SbBr3 (R-3)
functional: HSE06+D3
magnetization M: 0.00 μB per atom

Rb2SBr6 (Fm-3m), gap: HSE06, wavelength: 589, thickness: 500
functional: r²SCAN+rVV10 with independent particles and HSE06's gap, where absorption reaches 1 per μm
remark: by direct transitions alone, 0.35 eV above the indirect gap
photon energy at which the absorption coefficient reaches 1 μm⁻¹: 2.35 eV

TaOs (P4/mmm)
functional: r2SCAN meta-GGA
magnetization M: 0.00 μB per atom

Fe4Cu2Tl4O9 (P-1), transition: Néel
functional: r²SCAN linear response, mean field
T_N^MFA (linear response): 1444 K

Li3YB2O6 (P2_1/c)
functional: r2SCAN meta-GGA
magnetization M: 0.00 μB per atom

BAsO3 (Cc)
functional: r2SCAN meta-GGA
bulk modulus K: 21 GPa

MgPb2S3 (P-3m1)
functional: DFT-LDA
volume per atom: 22.2 Å³ per atom

CoNiCs2O4 (I-4)
functional: r²SCAN+U
maximum local magnetic moment: 2.70 Bohr magnetons
spontaneous magnetization: 0.08 T
E(lowest non-FM order) − E(FM): -309 meV per magnetic atom

BeNi3Ti3Si2 (P-62m)
functional: r2SCAN meta-GGA
formation energy per atom: -0.68 eV per atom

AuZnCsCl4 (C2)
functional: r²SCAN+rVV10
volume per atom: 30.8 Å³ per atom

GaCu3Sr4 (P-6m2)
functional: DFT (PBEsol)
mass density: 4.11 g/cm³
DOS(EF): 0.80 per eV per atom

Cu2CsAs (Fd-3m)
functional: HSE06 hybrid DFT
calculated Eg: 2.04 eV